{"compound": "Sb2InSn", "space_group": "P4/mmm", "system": "-1% biaxial strain in the (001) plane", "method": "PBEsol+D3(BJ)-ATM+SOC", "remark": "doubtful", "energy relative to the unstrained cell [meV/atom]": 3.101}
{"compound": "ordered KFeAl0.5Ga0.5H6", "space_group": "C2", "system": "-1.5% biaxial strain in the (001) plane", "method": "DFT-r2SCAN", "energy relative to the unstrained cell [meV/atom]": 1.657, "mean in-plane stress, positive in tension [GPa]": -1.536}
{"compound": "OsTa3", "space_group": "Pm-3n", "system": "-1.5% uniaxial strain along [110]", "method": "MACE-MPA-0 (machine-learned potential)", "energy relative to the unstrained cell [meV/atom]": 2.565, "uniaxial stress, positive in tension [GPa]": -3.258}
{"compound": "Mg2SiO4", "space_group": "P-3m1", "system": "-2.4% biaxial strain in the (0001) plane", "method": "PET-MAD-S 1.6 (machine-learned potential)", "energy relative to the unstrained cell [meV/atom]": 9.834, "mean in-plane stress, positive in tension [GPa]": -6.572}
{"compound": "In2Pt5Sc", "space_group": "I4/mmm", "system": "-0.75% biaxial strain in the (001) plane", "method": "PET-OMAD-S (machine-learned potential)", "energy relative to the unstrained cell [meV/atom]": 1.176, "mean in-plane stress, positive in tension [GPa]": -1.597}
{"compound": "Ni3Ti2ZrSi3", "space_group": "P3m1", "system": "+1.5% biaxial strain in the (0001) plane", "method": "DFT (LDA)", "energy relative to the unstrained cell [meV/atom]": 6.595, "mean in-plane stress, positive in tension [GPa]": 4.859}
{"compound": "As2Se3", "space_group": "C2/m", "system": "-3% uniaxial strain along [100]", "method": "rVV10", "energy relative to the unstrained cell [meV/atom]": 3.214, "uniaxial stress, positive in tension [GPa]": -1.472}
{"compound": "rock-salt TiC", "space_group": "Fm-3m", "system": "-1% uniaxial strain along [111]", "method": "MEAM (force field)", "energy relative to the unstrained cell [meV/atom]": 1.120, "uniaxial stress, positive in tension [GPa]": -3.321}
{"compound": "CdMgZnSSe2", "space_group": "Cc", "system": "+0.75% uniaxial strain along [010]", "method": "DFT-PBEsol", "energy relative to the unstrained cell [meV/atom]": 0.229, "uniaxial stress, positive in tension [GPa]": 0.403}
{"compound": "In2PdMg5", "space_group": "I4/mmm", "system": "+1% biaxial strain in the (001) plane", "method": "DFT-r2SCAN", "energy relative to the unstrained cell [meV/atom]": 1.197, "mean in-plane stress, positive in tension [GPa]": 0.945}
{"compound": "ZrTiTe4", "space_group": "P2/m", "system": "-1% uniaxial strain along [001]", "method": "r2SCAN+D3(BJ)", "energy relative to the unstrained cell [meV/atom]": 0.689, "uniaxial stress, positive in tension [GPa]": -0.782}
{"compound": "SnGe3Si6", "space_group": "I-4m2", "system": "-2% uniaxial strain along [110]", "method": "PET-MAD-S 1.6 (machine-learned potential)", "energy relative to the unstrained cell [meV/atom]": 2.272, "uniaxial stress, positive in tension [GPa]": -1.639}
{"compound": "ZnHg4Se2Te3", "space_group": "I-4m2", "system": "+1% biaxial strain in the (001) plane", "method": "SOGGA", "energy relative to the unstrained cell [meV/atom]": 0.797, "mean in-plane stress, positive in tension [GPa]": 0.428}
{"compound": "TaCu3S3Te", "space_group": "R3m", "system": "-2% uniaxial strain along [1-100]", "method": "MACE-MPA-0 (machine-learned potential)", "energy relative to the unstrained cell [meV/atom]": 1.484, "uniaxial stress, positive in tension [GPa]": -1.036}
{"compound": "ZrRuFeSn", "space_group": "F-43m", "system": "+0.8% uniaxial strain along [110]", "method": "rMS-RPBEl", "energy relative to the unstrained cell [meV/atom]": 0.827, "uniaxial stress, positive in tension [GPa]": 2.276}
{"compound": "Al3In4P6Sb", "space_group": "Cm", "system": "+1.5% shear strain between [001] and [010]", "method": "DFT-r2SCAN", "energy relative to the unstrained cell [meV/atom]": 0.799, "shear stress [GPa]": 0.698}
{"compound": "Pt7Co6Fe", "space_group": "C2/m", "system": "+1% biaxial strain in the (001) plane", "method": "PET-OMat-S (machine-learned potential)", "energy relative to the unstrained cell [meV/atom]": 2.405, "mean in-plane stress, positive in tension [GPa]": 2.842}
{"compound": "ordered Hg0.5Cd0.5S0.5Te0.5", "space_group": "R3m", "system": "+2% biaxial strain in the (0001) plane, other dimensions held", "method": "Stillinger-Weber (force field)", "energy relative to the unstrained cell [meV/atom]": 8.615, "mean in-plane stress, positive in tension [GPa]": 2.310}
{"compound": "AgLaSeSO8", "space_group": "P3m1", "system": "+2.4% biaxial strain in the (0001) plane", "method": "PET-MAD-S 1.6 (machine-learned potential)", "energy relative to the unstrained cell [meV/atom]": 5.224, "mean in-plane stress, positive in tension [GPa]": 2.121}
{"compound": "Bi4Ga4CdTe", "space_group": "R3m", "system": "+3% biaxial strain in the (11-20) plane", "method": "PET-OMat-S+D3(BJ) (machine-learned potential)", "energy relative to the unstrained cell [meV/atom]": 13.63, "mean in-plane stress, positive in tension [GPa]": 2.139}
{"compound": "Cu2Gd", "space_group": "Imma", "system": "+1.5% biaxial strain in the (001) plane", "method": "SevenNet-l3i5 (machine-learned potential)", "energy relative to the unstrained cell [meV/atom]": 1.890, "mean in-plane stress, positive in tension [GPa]": 1.102}
{"compound": "ordered CaMgAu2Al0.5Ga0.5", "space_group": "C222", "system": "-4.5% biaxial strain in the (010) plane, other dimensions held", "method": "DFT-PBEsol", "energy relative to the unstrained cell [meV/atom]": 43.10, "mean in-plane stress, positive in tension [GPa]": -8.197}
{"compound": "Al6C3N2", "space_group": "R-3m", "system": "+1% uniaxial strain along [1-100], other dimensions held", "method": "GAM", "energy relative to the unstrained cell [meV/atom]": 0.820, "uniaxial stress, positive in tension [GPa]": 2.666}
{"compound": "ordered W0.5Mo0.5O3", "space_group": "R3m", "system": "-0.5% biaxial strain in the (0001) plane", "method": "DFT-r2SCAN", "energy relative to the unstrained cell [meV/atom]": 0.641, "mean in-plane stress, positive in tension [GPa]": -1.202}
{"compound": "ordered HfIrCoIn0.5Ga0.5", "space_group": "P-4m2", "system": "+2% biaxial strain in the (001) plane", "method": "PET-OMat-S (machine-learned potential)", "energy relative to the unstrained cell [meV/atom]": 10.08, "mean in-plane stress, positive in tension [GPa]": 5.243}
{"compound": "W2ZrTa3", "space_group": "P4/mmm", "system": "+2% uniaxial strain along [001]", "method": "EAM (force field)", "energy relative to the unstrained cell [meV/atom]": 2.528, "uniaxial stress, positive in tension [GPa]": 2.209}
{"compound": "ordered BaMgSe0.5S1.5", "space_group": "Pmm2", "system": "+2% uniaxial strain along [001]", "method": "DFT-r2SCAN", "energy relative to the unstrained cell [meV/atom]": 2.506, "uniaxial stress, positive in tension [GPa]": 1.498}
{"compound": "Ba2Si3O8", "space_group": "P21", "system": "+1.5% biaxial strain in the (001) plane, other dimensions held", "method": "DFT-r2SCAN", "energy relative to the unstrained cell [meV/atom]": 2.916, "mean in-plane stress, positive in tension [GPa]": 1.921}
{"compound": "ordered Ga0.8Al0.2P0.4As0.6", "space_group": "R3m", "system": "+3% biaxial strain in the (0001) plane", "method": "GFN1-xTB (tight binding)", "energy relative to the unstrained cell [meV/atom]": 16.07, "mean in-plane stress, positive in tension [GPa]": 3.555}
{"compound": "orthorhombic perovskite ZrSrO3", "space_group": "Pnma", "system": "+2% biaxial strain in the (001) plane, other dimensions held", "method": "DFT-r2SCAN", "energy relative to the unstrained cell [meV/atom]": 12.28, "mean in-plane stress, positive in tension [GPa]": 6.789}
{"compound": "TeSe2", "space_group": "C2", "system": "-3% uniaxial strain along [010], other dimensions held", "method": "PET-OMat-S+D3(BJ) (machine-learned potential)", "remark": "doubtful: it relaxed to a cell whose proportions differ from the given one's by over 8%", "energy relative to the unstrained cell [meV/atom]": 4.046, "uniaxial stress, positive in tension [GPa]": -1.576}
{"compound": "Au6LaSi2", "space_group": "P4/mmm", "system": "-1.6% biaxial strain in the (001) plane", "method": "DFT-PBEsol", "remark": "doubtful", "energy relative to the unstrained cell [meV/atom]": 2.189}